{"formula": "Cr5Al8", "sg": "R3m", "case": "(02-21) surface, ending in 2 Cr over 2 Al and, on the other side, ending in Cr over Al", "xc": "r2SCAN", "surface energy averaged over both terminations [J/m2]": 1.65, "average isotropic surface stress (positive = tensile) [N/m]": 0.6}
{"formula": "Os₆La₄O₁₉(211) slab", "sg": "I23, #197", "case": "terminated by O over O, Os, Os (out of OsO) and 3 O and, on the other side, terminated by O (out of OsO) over O, LaO₃ and OsO", "xc": "r2SCAN", "surface energy averaged over both terminations [J/m2]": 1.41, "average isotropic surface stress (positive = tensile) [N/m]": 1.5}
{"formula": "In₅NiCa(001) slab", "sg": "P4/mmm, #123", "case": "terminated by 2 In over Ni and, on the other side, terminated by CaIn over 2 In", "xc": "r2SCAN", "surface energy averaged over both terminations [J/m2]": 0.63, "average isotropic surface stress (positive = tensile) [N/m]": 1.7}
{"formula": "CuCa₂F₈(110) slab", "sg": "C2/m, #12", "case": "terminated by F over Cu and, on the other side, terminated by F over F and Ca", "xc": "r2SCAN", "remark": "The electron affinity lies outside the usual range, so it may be wrong", "surface energy averaged over both terminations [J/m2]": 0.59, "height of occupied surface states above the valence-band maximum (VBM) [eV]": 0.23, "average isotropic surface stress (positive = tensile) [N/m]": 0.6}
{"formula": "C₁₀H₈CoN₆O₄S₂(100) slab", "sg": "P1̄, #2", "case": "terminated by 2 H (out of CH₂O) over S and 2 C and, on the other side, terminated by H over CO (out of CH₂O) and H", "xc": "r²SCAN+rVV10", "surface energy averaged over both terminations [J/m2]": 0.25, "height of occupied surface states above the valence-band maximum (VBM) [eV]": 0.18, "average isotropic surface stress (positive = tensile) [N/m]": 0.0}
{"formula": "CoTa₄P(110) slab", "sg": "P4/mcc, #124", "case": "terminated by Ta over Ta and, on the other side, terminated by Ta over CoP", "xc": "r2SCAN", "surface energy averaged over both terminations [J/m2]": 3.04, "average isotropic surface stress (positive = tensile) [N/m]": 1.9}
{"formula": "Ge₅AsTe₄(101) slab", "sg": "I4/mmm, #139", "case": "terminated by Te over Ge, Te, Ge, Te, Ge and Te and, on the other side, terminated by Ge over As", "xc": "r²SCAN+rVV10", "surface energy averaged over both terminations [J/m2]": 0.40, "average isotropic surface stress (positive = tensile) [N/m]": 0.3}
{"formula": "In₄HgAs₄Se(101̄1) slab", "sg": "R3m, #160", "case": "terminated by a half-occupied layer of In over Se and, on the other side, terminated by a half-occupied layer of In over As and Hg", "xc": "r²SCAN+rVV10", "surface energy averaged over both terminations [J/m2]": 0.78, "average isotropic surface stress (positive = tensile) [N/m]": 0.8}
{"formula": "Ni₄Ti₃Sb₄(110) slab", "sg": "I4̄2m, #121", "case": "terminated by Ni over Ti₂Sb₂ and, on the other side, terminated by TiNi₂Sb₂ over Ni", "xc": "r2SCAN", "surface energy averaged over both terminations [J/m2]": 1.65, "average isotropic surface stress (positive = tensile) [N/m]": 1.1}
{"formula": "Ni₂O₅P(103) slab", "sg": "I4₁/amd, #141", "case": "terminated by O over O and, on the other side, terminated by O over Ni and O", "xc": "r2SCAN", "surface energy averaged over both terminations [J/m2]": 1.29, "average isotropic surface stress (positive = tensile) [N/m]": 1.2}
{"formula": "Cr₂GeC MAX phase(101̄1) slab", "sg": "P6₃/mmc, #194", "case": "terminated by Ge over Cr and C and, on the other side, terminated by Cr over C", "xc": "r2SCAN", "surface energy averaged over both terminations [J/m2]": 1.71, "average isotropic surface stress (positive = tensile) [N/m]": 2.6}
{"formula": "LaMn2Si2B", "sg": "P4/mmm", "case": "(100) surface, ending in MnSi2 over LaMnB and, on the other side, ending in LaMnB over MnSi2", "xc": "r2SCAN", "surface energy averaged over both terminations [J/m2]": 1.65, "average isotropic surface stress (positive = tensile) [N/m]": 1.3}
{"formula": "stannite Cu2HgSiTe4", "sg": "I-42m", "case": "(101) surface, ending in half a plane of Hg over Te", "xc": "r²SCAN+rVV10", "surface energy averaged over both terminations [J/m2]": 0.49, "average isotropic surface stress (positive = tensile) [N/m]": 0.0}
{"formula": "In₄Ba₉(100) slab", "sg": "I4/m, #87", "case": "terminated by In over Ba and, on the other side, terminated by Ba over In", "xc": "r2SCAN", "surface energy averaged over both terminations [J/m2]": 0.40, "average isotropic surface stress (positive = tensile) [N/m]": 0.2}
{"formula": "PtFe₈(110) slab", "sg": "I4/mmm, #139", "case": "terminated by 3 Fe over 3 Fe and, on the other side, terminated by Fe₂Pt over 3 Fe", "xc": "r2SCAN", "surface energy averaged over both terminations [J/m2]": 2.30, "average isotropic surface stress (positive = tensile) [N/m]": 1.9}
{"formula": "EuCo2Al9", "sg": "P6/mmm", "case": "(10-10) surface, ending in EuAl over 2 Al and, on the other side, ending in 2 Al over Co", "xc": "r2SCAN", "surface energy averaged over both terminations [J/m2]": 1.39, "average isotropic surface stress (positive = tensile) [N/m]": 0.7}
{"formula": "PdBi₃O₇(001) slab", "sg": "C222₁, #20", "case": "terminated by 2 O over BiPd and, on the other side, terminated by Bi₂O₃ over 2 O", "xc": "r2SCAN", "surface energy averaged over both terminations [J/m2]": 0.61, "average isotropic surface stress (positive = tensile) [N/m]": 1.0}
{"formula": "TiMnPd6", "sg": "P4/mmm", "case": "(001) surface, ending in 2 Pd over TiPd and, on the other side, ending in MnPd over 2 Pd", "xc": "r2SCAN", "surface energy averaged over both terminations [J/m2]": 1.61, "average isotropic surface stress (positive = tensile) [N/m]": 1.5}
{"formula": "ordered Ge₀.₂₅Si₀.₇₅(100) slab", "sg": "P4̄m2, #115", "case": "terminated by GeSi over 2 Si and, on the other side, terminated by 2 Si over GeSi", "xc": "r2SCAN", "surface energy averaged over both terminations [J/m2]": 1.62, "average isotropic surface stress (positive = tensile) [N/m]": 0.0}
{"formula": "SnAg₃Se₂S₂(201̄) slab", "sg": "C2, #5", "case": "terminated by a half-occupied layer of Ag over S", "xc": "r²SCAN+rVV10", "surface energy averaged over both terminations [J/m2]": 0.47, "average isotropic surface stress (positive = tensile) [N/m]": 0.0}
{"formula": "Pt₂ErSi₂(001) slab", "sg": "P4/nmm, #129", "case": "terminated by Er over Pt and, on the other side, terminated by Si over 2 Pt", "xc": "r2SCAN", "surface energy averaged over both terminations [J/m2]": 1.78, "average isotropic surface stress (positive = tensile) [N/m]": 0.1}
{"formula": "Ti₄YCa₃O₁₂(010) slab", "sg": "Pm, #6", "case": "terminated by 2 O over 2 Ti and, on the other side, terminated by Ca₂O₂ over 2 O", "xc": "r2SCAN", "surface energy averaged over both terminations [J/m2]": 1.32, "average isotropic surface stress (positive = tensile) [N/m]": 0.8}
{"formula": "Pd₂EuP₂(001) slab", "sg": "I4/mmm, #139", "case": "terminated by a half-occupied layer of P over Eu and, on the other side, terminated by a half-occupied layer of P over 2 Pd", "xc": "r2SCAN", "surface energy averaged over both terminations [J/m2]": 1.05, "average isotropic surface stress (positive = tensile) [N/m]": 0.9}
{"formula": "TaTi₃N(100) slab", "sg": "Pm3̄m, #221", "case": "terminated by TiTa over Ti₂N and, on the other side, terminated by Ti₂N over TiTa", "xc": "r2SCAN", "surface energy averaged over both terminations [J/m2]": 2.04, "average isotropic surface stress (positive = tensile) [N/m]": 3.4}
{"formula": "Ga₅Mg₂(100) slab", "sg": "I4/mmm, #139", "case": "terminated by MgGa over MgGa and, on the other side, terminated by 3 Ga over MgGa", "xc": "r2SCAN", "surface energy averaged over both terminations [J/m2]": 0.79, "average isotropic surface stress (positive = tensile) [N/m]": 1.1}
{"formula": "Ba2LaGeSe5", "sg": "Cmc21", "case": "(001) surface, ending in half a plane of Ba over Se", "xc": "r²SCAN+rVV10", "surface energy averaged over both terminations [J/m2]": 0.72, "average isotropic surface stress (positive = tensile) [N/m]": 0.0}
{"formula": "Cd2Sn2SbAs3", "sg": "C2", "case": "(001) surface, ending in half a plane of Sb over Cd", "xc": "r²SCAN+rVV10", "surface energy averaged over both terminations [J/m2]": 0.65, "average isotropic surface stress (positive = tensile) [N/m]": 1.5}
{"formula": "CoBaF₄(110) slab", "sg": "Cc, #9", "case": "terminated by F over Ba and F", "xc": "r²SCAN+U", "surface energy averaged over both terminations [J/m2]": 0.62, "unoccupied surface-state depth (Ec − Ess) [eV]": 0.35, "average isotropic surface stress (positive = tensile) [N/m]": 0.4}
{"formula": "ScRe2O6", "sg": "P21/c", "case": "(100) surface, ending in O over Sc and, on the other side, ending in O over Re", "xc": "r2SCAN", "surface energy averaged over both terminations [J/m2]": 1.98, "average isotropic surface stress (positive = tensile) [N/m]": 1.0}
{"formula": "Cr₄YC₄(110) slab", "sg": "I4/m, #87", "case": "terminated by Y over C and, on the other side, terminated by C over Cr", "xc": "r2SCAN", "surface energy averaged over both terminations [J/m2]": 2.49, "average isotropic surface stress (positive = tensile) [N/m]": -0.5}
{"formula": "Pd₅Se(001) slab", "sg": "C2/m, #12", "case": "terminated by Se over Pd and, on the other side, terminated by Pd over Pd and Pd", "xc": "r2SCAN", "surface energy averaged over both terminations [J/m2]": 1.15, "average isotropic surface stress (positive = tensile) [N/m]": 1.7}
{"formula": "Al₈ZrC₇(0001) slab", "sg": "R3̄m, #166", "case": "terminated by Al over C, Al and C", "xc": "r2SCAN", "surface energy averaged over both terminations [J/m2]": 1.20, "average isotropic surface stress (positive = tensile) [N/m]": 2.6}